Computed values

Compound & Symmetry & Theory & Result \\
\hline
Ga3AlN4 & Amm2 & MACE-MPA-0 (machine-learned potential) & cell volume 182.7 Å³; number of formula units Z 2 \\
Nb2W3Ta4 & P-3m1 & HSE12s & cell volume 153.7 Å³; number of formula units Z 1 \\
SrNb7Mo2NS17 & Cm & r²SCAN & cell volume 1214 Å³; number of formula units Z 2; volume per atom 21.67 Å³ \\
Ca2LaPtO6 & P21/c & r²SCAN & cell volume (Z = 2) 274.6 Å³ \\
Sc2Cd & Fmmm & GGA-PBEsol & cell volume (12 atoms) 265.2 Å³ \\
rhombohedral barium titanium oxide & - & GGA-PBEsol & cell volume (hexagonal axes, Z = 3) 191.9 Å³; volume per atom 12.80 Å³ \\
dysprosium monosulfide & P63/mmc & r²SCAN & cell volume 336.2 Å³; number of atoms in the cell 16; volume per atom 21.01 Å³ \\
Pt2O3Cl2 & I41 & r²SCAN & cell volume 1878 Å³; number of atoms in the cell 112 \\
Rb2PbS2 & P21/c & r2SCAN+rVV10 & cell volume (20 atoms) 690.4 Å³ \\
cubic boron monophosphide & - & PET-OMat-S (machine-learned potential) & cell volume 93.95 Å³; number of atoms in the cell 8 \\
AgCd2GaO4 & Aem2 & GGA-PBEsol & cell volume (32 atoms) 474.1 Å³; volume per atom 14.82 Å³ \\
Al3N2P & P3m1 & SevenNet-0 (machine-learned potential) & cell volume (Z = 2) 157.1 Å³ \\
NbSiTe & P4/nmm & r2SCAN+rVV10 & cell volume 126.1 Å³; number of atoms in the cell 6 \\
Ba5Sn2As & I4/mcm & r²SCAN & cell volume 1313 Å³; number of atoms in the cell 32 \\
B3SbP4 & P-4m2 & MACE-MPA-0 (machine-learned potential) & cell volume 119.2 Å³; number of atoms in the cell 8; volume per atom 14.90 Å³ \\
Hf4PdAl & I422 & rVV10 & cell volume 243.0 Å³; number of formula units Z 2 \\
Al3PAs2 & Imm2 & GFN1-xTB (tight binding) & cell volume (12 atoms) 258.0 Å³ \\
Cu3P2 & P-4m2 & HSE & cell volume 69.61 Å³; number of atoms in the cell 5 \\
rutile niobium(IV) oxide & - & MACE-MPA-0 (machine-learned potential) & cell volume (6 atoms) 73.36 Å³ \\
Hg2Cd4S2Te3Se & Cm & PET-OMat-S+D3(BJ) (machine-learned potential) & cell volume (24 atoms) 733.4 Å³ \\
CrWF6 & R-3 & MACE-MPA-0 (machine-learned potential) & cell volume (hexagonal axes) 350.7 Å³; number of atoms in the cell 24 \\
Mg3BeS4 & I-42m & HSE & cell volume (16 atoms) 325.8 Å³; volume per atom 20.36 Å³ \\
ZrPdSi & P-6m2 & r²SCAN & cell volume 50.05 Å³; number of formula units Z 1 \\
Sc2Ti2N3 & C2/m & r²SCAN & cell volume (14 atoms) 167.9 Å³; volume per atom 11.99 Å³ \\
GaBAsSb & R3m & GGA-PBE & cell volume (hexagonal axes, Z = 3) 252.8 Å³ \\
Au7In6Sb2 & P-3m1 & GGA-PBEsol & cell volume (Z = 1) 339.3 Å³ \\
Sn6SiO8 & P63mc & GGA-PBE & cell volume 573.5 Å³; number of formula units Z 2 \\
ruthenium metal & Im-3m & r²SCAN & cell volume 27.97 Å³; number of atoms in the cell 2 \\
Zn7STe6 & R-3m & GGA-PBEsol & cell volume (hexagonal axes) 908.0 Å³; number of atoms in the cell 42 \\
Ho5Ni2Bi & I4/mcm & r²SCAN & cell volume (32 atoms) 773.8 Å³ \\
V2Pd3 & P21/m & PET-OMat-S (machine-learned potential) & cell volume (10 atoms) 145.2 Å³ \\
RbYbSe2 & R-3m & GGA-PBEsol & cell volume (hexagonal axes) 343.9 Å³; number of atoms in the cell 12; volume per atom 28.65 Å³ \\